First-principles data

According to r2SCAN+rVV10, Cu1 Er3 In3 Pd2 (P$\bar{6}$2m) (remark: 4f moments left out) has a magnetic moment per atom of 0.00 μB per atom.
At the r2SCAN meta-GGA level, Co5 Ru1 (Amm2) shows a DOS(E$_{F}$) of 0.80 per eV per atom.
At the r2SCAN meta-GGA level, Pb3Sn2SeTe4 (I4mm) (at 3 GPa) shows a calculated direct band gap of 0.157 eV.
At the r2SCAN+rVV10 with HSE06 band edges level, tetragonal MgF$_{2}$(100) grown on tetragonal CdZnTe$_{2}$(112) [zincblende (110)], fit 3 shows a barrier height for holes going from MgF$_{2}$ to CdZnTe$_{2}$ of -5.67 eV and a barrier height for electrons going from CdZnTe$_{2}$ to MgF$_{2}$ of 2.44 eV.